First-principles data

At the r²SCAN level, In$_{6}$PN$_{2}$Sb$_{3}$ in Cm, no. 8 shows a mean distance from the N site to its 4 nearest neighbours of 2.378 Å.